Computed values

We ran r²SCAN+U on Fr2Ti2O5 in C2/m (at 600 K) and found that its phonon frequency at 50% of cumulative κ_lat (grain size 100 nm) is 95 cm⁻¹ and its phonon frequency at 90% of cumulative κ_lat (grain size 100 nm) is 550 cm⁻¹.

We ran r2SCAN on La2Cu2O5 in P4_2/m (300 K) and found that its phonon frequency at 50% of cumulative κ_lat (grain size 100 nm) is 71 cm⁻¹ and its phonon frequency at 90% of cumulative κ_lat (grain size 100 nm) is 304 cm⁻¹.

We ran r²SCAN+U on Mn2In2O7 in Fd-3m (at 300 K) and found that its phonon frequency at 50% of cumulative κ_lat (grain size 100 nm) is 95 cm⁻¹ and its phonon frequency at 90% of cumulative κ_lat (grain size 100 nm) is 441 cm⁻¹.

When ZnNi3O7 in R-3 (600 K) is calculated with r²SCAN+U, the phonon frequency at 50% of cumulative κ_lat (grain size 100 nm) is 85 cm⁻¹ and the phonon frequency at 90% of cumulative κ_lat (grain size 100 nm) is 275 cm⁻¹.

We ran r2SCAN on tetragonal Pb3O4 (300 K) and found that its phonon frequency at 50% of cumulative κ_lat (grain size 100 nm) is 39 cm⁻¹ and its phonon frequency at 90% of cumulative κ_lat (grain size 100 nm) is 285 cm⁻¹.

We ran r2SCAN on CaP in P-62m (600 K) and found that its phonon frequency at 50% of cumulative κ_lat (grain size 100 nm) is 112 cm⁻¹ and its phonon frequency at 90% of cumulative κ_lat (grain size 100 nm) is 206 cm⁻¹.

When Co2AlO4 in Imma (300 K) is calculated with r²SCAN+U, the phonon frequency at 50% of cumulative κ_lat (grain size 100 nm) is 141 cm⁻¹ and the phonon frequency at 90% of cumulative κ_lat (grain size 100 nm) is 339 cm⁻¹.

We ran r²SCAN+rVV10 on Mg3In2Se6 in R3 (600 K) and found that its phonon frequency at 50% of cumulative κ_lat (grain size 100 nm) is 34 cm⁻¹ and its phonon frequency at 90% of cumulative κ_lat (grain size 100 nm) is 94 cm⁻¹.

We ran r²SCAN+U on Ba2YFe3O8 in P4/mmm (600 K) and found that its phonon frequency at 50% of cumulative κ_lat (grain size 100 nm) is 95 cm⁻¹ and its phonon frequency at 90% of cumulative κ_lat (grain size 100 nm) is 372 cm⁻¹.

When grattarolaite (Fe3O3(PO4)) (600 K) is calculated with r²SCAN+U, the phonon frequency at 50% of cumulative κ_lat (grain size 100 nm) is 81 cm⁻¹ and the phonon frequency at 90% of cumulative κ_lat (grain size 100 nm) is 293 cm⁻¹.

When PtScTaO6 in P42nm (at 300 K) is calculated with r2SCAN, the phonon frequency at 50% of cumulative κ_lat (grain size 100 nm) is 88 cm⁻¹ and the phonon frequency at 90% of cumulative κ_lat (grain size 100 nm) is 205 cm⁻¹.

We ran r2SCAN on Ba2ScSbO6 in Fm-3m (300 K) and found that its phonon frequency at 50% of cumulative κ_lat (grain size 100 nm) is 102 cm⁻¹ and its phonon frequency at 90% of cumulative κ_lat (grain size 100 nm) is 308 cm⁻¹.

We ran r²SCAN+rVV10 on alpha-Rb2Te in Pnma (300 K) and found that its phonon frequency at 50% of cumulative κ_lat (grain size 100 nm) is 30 cm⁻¹ and its phonon frequency at 90% of cumulative κ_lat (grain size 100 nm) is 81 cm⁻¹.

When NiCrO4 in Cmcm (600 K) is calculated with r²SCAN+U, the phonon frequency at 50% of cumulative κ_lat (grain size 100 nm) is 98 cm⁻¹ and the phonon frequency at 90% of cumulative κ_lat (grain size 100 nm) is 220 cm⁻¹.

We ran r2SCAN on NaErS2 in R-3m (600 K) and found that its phonon frequency at 50% of cumulative κ_lat (grain size 100 nm) is 75 cm⁻¹ and its phonon frequency at 90% of cumulative κ_lat (grain size 100 nm) is 146 cm⁻¹.

When SrLa2Te4 in I-42d (600 K) is calculated with r²SCAN+rVV10, the phonon frequency at 50% of cumulative κ_lat (grain size 100 nm) is 43 cm⁻¹ and the phonon frequency at 90% of cumulative κ_lat (grain size 100 nm) is 109 cm⁻¹.

When In(TeO3)Cl in P2_1/c (600 K) is calculated with r²SCAN+rVV10, the phonon frequency at 50% of cumulative κ_lat (grain size 100 nm) is 47 cm⁻¹ and the phonon frequency at 90% of cumulative κ_lat (grain size 100 nm) is 184 cm⁻¹.

We ran r2SCAN on TlAs2O6 in P-31m (at 600 K) and found that its phonon frequency at 50% of cumulative κ_lat (grain size 100 nm) is 148 cm⁻¹ and its phonon frequency at 90% of cumulative κ_lat (grain size 100 nm) is 366 cm⁻¹.

We ran r2SCAN on Ga3O3(PO4) in R3m (600 K) and found that its phonon frequency at 50% of cumulative κ_lat (grain size 100 nm) is 82 cm⁻¹ and its phonon frequency at 90% of cumulative κ_lat (grain size 100 nm) is 266 cm⁻¹.

When Fe3(PO4)2(OH)2 in P2_1/c (600 K) is calculated with r²SCAN+U, the phonon frequency at 50% of cumulative κ_lat (grain size 100 nm) is 79 cm⁻¹ and the phonon frequency at 90% of cumulative κ_lat (grain size 100 nm) is 248 cm⁻¹.

When MgFeSn2O6 in P1 (300 K) is calculated with r²SCAN+U, the phonon frequency at 50% of cumulative κ_lat (grain size 100 nm) is 85 cm⁻¹ and the phonon frequency at 90% of cumulative κ_lat (grain size 100 nm) is 224 cm⁻¹.

We ran r2SCAN on Li3P7 in P2_12_12_1 (300 K) and found that its phonon frequency at 50% of cumulative κ_lat (grain size 100 nm) is 38 cm⁻¹ and its phonon frequency at 90% of cumulative κ_lat (grain size 100 nm) is 88 cm⁻¹.

We ran r2SCAN on CrVO4-type InPO4 in Cmcm (at 600 K) and found that its phonon frequency at 50% of cumulative κ_lat (grain size 100 nm) is 83 cm⁻¹ and its phonon frequency at 90% of cumulative κ_lat (grain size 100 nm) is 245 cm⁻¹.

We ran r²SCAN+rVV10 on Sr2SbH in P4/nmm (at 300 K) and found that its phonon frequency at 50% of cumulative κ_lat (grain size 100 nm) is 74 cm⁻¹ and its phonon frequency at 90% of cumulative κ_lat (grain size 100 nm) is 127 cm⁻¹.

We ran r²SCAN+rVV10 on ordered Mg0.2Cd0.8S in I-4 (300 K) and found that its phonon frequency at 50% of cumulative κ_lat (grain size 100 nm) is 37 cm⁻¹ and its phonon frequency at 90% of cumulative κ_lat (grain size 100 nm) is 78 cm⁻¹.

We ran r2SCAN on CdGa4As4Se in R3m (300 K) and found that its phonon frequency at 50% of cumulative κ_lat (grain size 100 nm) is 78 cm⁻¹ and its phonon frequency at 90% of cumulative κ_lat (grain size 100 nm) is 147 cm⁻¹.

We ran r2SCAN on Na2UTe2O10 in C2/m (300 K) and found that its phonon frequency at 50% of cumulative κ_lat (grain size 100 nm) is 79 cm⁻¹ and its phonon frequency at 90% of cumulative κ_lat (grain size 100 nm) is 523 cm⁻¹.

When BaAu2GeSe3S in P1 (300 K) is calculated with r²SCAN+rVV10, the phonon frequency at 50% of cumulative κ_lat (grain size 100 nm) is 27 cm⁻¹ and the phonon frequency at 90% of cumulative κ_lat (grain size 100 nm) is 69 cm⁻¹.

When La2GaN3 in C2/c (600 K) is calculated with r2SCAN, the phonon frequency at 50% of cumulative κ_lat (grain size 100 nm) is 60 cm⁻¹ and the phonon frequency at 90% of cumulative κ_lat (grain size 100 nm) is 327 cm⁻¹.

We ran r²SCAN+rVV10 on BaSrMgS3 in Pnma (at 600 K) and found that its phonon frequency at 50% of cumulative κ_lat (grain size 100 nm) is 48 cm⁻¹ and its phonon frequency at 90% of cumulative κ_lat (grain size 100 nm) is 179 cm⁻¹.

When Nb21S8 in I4/m (at 600 K) is calculated with r2SCAN, the phonon frequency at 50% of cumulative κ_lat (grain size 100 nm) is 90 cm⁻¹ and the phonon frequency at 90% of cumulative κ_lat (grain size 100 nm) is 150 cm⁻¹.

We ran r2SCAN on dolomite-type SrSn(BO3)2 in R-3 (at 600 K) and found that its phonon frequency at 50% of cumulative κ_lat (grain size 100 nm) is 80 cm⁻¹ and its phonon frequency at 90% of cumulative κ_lat (grain size 100 nm) is 196 cm⁻¹.